Within r²SCAN with the coupling to phonons, CaNiIn4 (space group Cmcm) is found to have a Sommerfeld coefficient γ (r2SCAN, SOC-corrected where applicable) of 6.11 mJ/(mol K²).